[PBEsol+SOC] Ir (space group P63/mmc): superconducting pairing gap = 0.13 meV, London penetration depth λ_L = 30 nm, SC coherence length (ξ) = 620 nm, renormalized Sommerfeld coefficient γ_0(1 + λ_ep) = 3.5 mJ/(K² mol of formula units), spin-summed density of states at the Fermi energy = 1.00 per eV per atom, plasma frequency ω_p = 7.9 eV; vs experiment: Ir (Fm-3m): Sommerfeld coefficient 3.27 mJ/(mol K²)
[r²SCAN] beta-SiB3: equilibrium volume at 300 K = 10.30 Å3/atom, crystal density (300 K) = 2.44 g cm⁻³, static bulk modulus = 162 GPa, bulk modulus B at 0 K = 157 GPa, bulk modulus B at 300 K = 157 GPa, constant-pressure heat capacity at 300 K = 53.2 J/(mol K); vs experiment: density 2.52 g/cm³ (orthorhombic)
[r²SCAN] tetragonal intermetallic Ni3RhPt2 (space group P4/mmm): E_above_hull = 21 meV atom⁻¹, E_coh = 5.20 eV atom⁻¹, DOS at E_F = 0.94 per eV per atom, γ_band = 13.26 mJ/(mol K²), density ρ = 14.34 g cm⁻³, formation energy per atom including spin-orbit coupling = -0.069 eV atom⁻¹
[r²SCAN] ScZr3In (space group Cmcm): E_above_hull = 114 meV atom⁻¹, E_coh = 4.85 eV atom⁻¹, DOS at E_F = 1.08 per eV per atom, γ_band = 12.70 mJ/(mol K²), density ρ = 6.27 g cm⁻³
[r2SCAN+rVV10] (Nb2O5)0.527(TiO2)0.473 glass (remark: a learned potential made the glass): S_vib at T = 300 K = 2.26 k_B per atom, phonon zero-point energy = 72.4 meV atom⁻¹
[PBEsol+DMFT] Ti5Co6Cu (space group Immm), (001) surface, 12.1 Å film: Sommerfeld coefficient = 40.68 mJ/(mol K²)
[r²SCAN] LaPdGe (space group P-6m2): E_above_hull = 19 meV atom⁻¹, E_coh = 4.97 eV atom⁻¹, DOS at E_F = 0.66 per eV per atom, γ_band = 4.68 mJ/(mol K²), density ρ = 7.75 g cm⁻³
[r²SCAN] tetragonal intermetallic VCrCo (space group P4/nmm): E_above_hull = 71 meV atom⁻¹, E_coh = 4.33 eV atom⁻¹, DOS at E_F = 0.74 per eV per atom, γ_band = 5.19 mJ/(mol K²), density ρ = 7.37 g cm⁻³